DFT results

compound; symmetry; system; method; maximum first-shell Mg–neighbour separation r_max [Å]; out-of-plane strain normal to (001) [%]
Mg3ZnPb2S4Se2; P1; +1.5% biaxial strain in the (001) plane; DFT-HSE06; 2.618; -1.790